Calculated properties

- MgAl2Si6O16 (P1): r2SCAN energy above hull 70 meV/atom, cohesive energy 6.31 eV/atom, density 2.44 g/cm³
- Pb2PtCaO6 (Cmmm), at 2.5 GPa: r2SCAN lattice constant a 7.530 Å, lattice constant b 10.64 Å, lattice constant c 3.459 Å, density 8.939 g/cm³, mean distance to the nearest neighbour 2.092 Å, shortest distance from Pb to its first shell of neighbours 2.157 Å
- AgLiPd2Ti2 (Amm2): MACE-MPA-0 (machine-learned potential) formation energy -0.31 eV per atom
- KTP-type KCrPO4F: r2SCAN+U bulk modulus 87 GPa